Calculated properties

r²SCAN run on C40 niobium digermanide, 300 K finished: cubic forces at classical thermal displacements percent of harmonic = 14, four phonon percent of heat carrying phonons scattering = 9, tunnelling percent of conductivity = 2
BEEF-vdW run on ZrNbVMn (space group No. 51), 2:2 superlattice finished: formation energy = 0.03 eV per atom
PBEsol, with HSE06's band energies run on chalcopyrite BeSiP₂ finished: acoustic phonons' share of the electrons' resistance, to the nearest 5% = 35 %, momentum relaxation time of electrons = 110 fs, electron mobility from full matrix elements, along the best axis = 560 cm²/(V s), size of the Seebeck coefficient with 10¹⁸ electrons per cm³, by that model = 440 μV/K, electrons' density-of-states mass on HSE06's bands = 0.87 mₑ, acoustic phonons' share of the holes' resistance, to the nearest 5% = 30 %
r²SCAN run on magnesium sulphide (space group No. 160) (remark: signs depend on the cell's orientation) finished: electrons' part of the Pockels coefficient (r33) = 0.01 pm/V, electrons' part of the Pockels coefficient (r13) = 0.18 pm/V, electrons' part of the Pockels coefficient (r51) = 0.18 pm/V, electrons' part of the Pockels coefficient (r22) = -0.07 pm/V
r²SCAN run on RbLiSiH₆ (space group No. 149) finished: quadrupole coupling size (H) = 0.063 MHz, highest NQR line (H) = 0.052 MHz
r²SCAN+rVV10 run on CsInBr₃ (space group No. 2) finished: formation energy = -1.40 eV per atom
r²SCAN run on TmPt₂Si (space group No. 62) finished: states at Fermi level with spin-orbit coupling = 0.33 per eV per atom
MACE-MPA-0 (machine-learned potential) run on Y₂Ni₂Sn (space group No. 71) (remark: without LO-TO splitting) finished: highest zone-center phonon frequency = 207 cm⁻¹
SG4 run on In₄N₃P (space group No. 156) finished: density of states within about 0.4 eV of the Fermi level = 0.085 states/eV per atom
r²SCAN run on Ba₂CuPO (space group No. 11) finished: isochoric specific heat at 298 K = 0.305 J/(g K)
MACE-MPA-0 (machine-learned potential) run on ordered Al₀.₅Ga₀.₅B₂ (space group No. 71) (remark: without LO-TO splitting) finished: highest zone-center phonon frequency = 717 cm⁻¹
r²SCAN+U run on MgCoCr4O8 (space group F-43m) finished: energy above hull = 1 meV/atom, density = 4.79 g/cm³
r²SCAN+rVV10 run on CaYAgTe₂Se (space group No. 63) finished: shear modulus = 23.8 GPa, Young's modulus = 61.5 GPa, Poisson ratio = 0.29, density = 5.81 g/cm³, hydrostatic bulk modulus = 49.0 GPa, universal anisotropy index = 0.38
r²SCAN+U run on CuMg₃₀TiO₃₂ (space group No. 123) finished: mean Bader charge (Cu) = 0.66 e, mean Bader charge (Mg) = 1.74 e, mean Bader charge (Ti) = 1.97 e, mean Bader charge (O) = -1.72 e
PBEsol run on sodium antimony disulfide (space group No. 160) finished: lowest optical phonon at the zone centre (negative if imaginary) = 79.11 cm⁻¹
HSE06 run on M-type lutetium tantalate, antisite lutetium on the tantalum sublattice (remark: further charges may be stable) finished: transition level above valence band (0/-1) = 0.79 eV, transition level below conduction band (0/-1) = 4.93 eV, transition level above valence band (-1/-2) = 1.33 eV, transition level below conduction band (-1/-2) = 4.39 eV
anisotropic Eliashberg theory in r²SCAN run on V₃AlC₂ (space group No. 194) finished: superconducting temperature by anisotropic Eliashberg theory in r2SCAN, with any correction for spin-orbit coupling = 0.0 K
r²SCAN run on CaLaMg₂In₂ (space group No. 164) finished: states at the Fermi level = 0.46 per eV per atom
r²SCAN run on Cu2Sn (space group Fd-3m) finished: unscreened plasma energy of free electrons = 7.36 eV, lowest plasmon = 14.41 eV, plasmonic quality −ε1/ε2 at 633 nm = 0.73, sunlight absorbed by an opaque piece = 25 %, daylight through a 10 nm film = 15 %, mean interband ε2 from 800 to 2500 nm = 42
r²SCAN run on BaMg5Al2 (space group Immm) finished: field gradient Vzz (Ba) = 6.59 ×10²¹ V/m², field gradient's asymmetry (Ba) = 0.16, quadrupole coupling size (Ba) = 37.6 MHz, highest NQR line (Ba) = 18.9 MHz, field gradient Vzz (Al) = 0.08 ×10²¹ V/m², field gradient's asymmetry (Al) = 0.53
r²SCAN with HSE06 band edges run on spinel magnesium scandium selenide (space group No. 227), vacancy on the selenium sublattice, at the chemical potential limit most favorable to the defect (remark: further charges may be stable) finished: formation energy with Fermi level at valence band top (charge +2) = -1.41 eV, formation energy with Fermi level at valence band top (charge 0) = 2.27 eV
r²SCAN+rVV10 run on LaCuTe₂ (space group No. 14), 300 K finished: lattice thermal conductivity = 1.5 W/(m K), isotopically pure lattice thermal conductivity = 1.5 W/(m K), lattice thermal conductivity in 100 nm grains = 1.1 W/(m K), lattice thermal diffusivity = 1.0 mm²/s, isochoric heat capacity = 1.46 MJ/(m³ K), heat capacity weighted anharmonic linewidth percent of frequency = 3.4
r²SCAN run on BaPt₄Au₈ (space group No. 139) finished: states at the Fermi level = 0.46 per eV per atom
the study of doping limits (r²SCAN+rVV10, against HSE06's band edges) run on MgCd₂Se₃ (space group No. 44) finished: n-type doping limit below the conduction-band bottom = -0.57 eV, p-type doping limit above the valence-band top = 0.09 eV, higher doping limit = 0.09 eV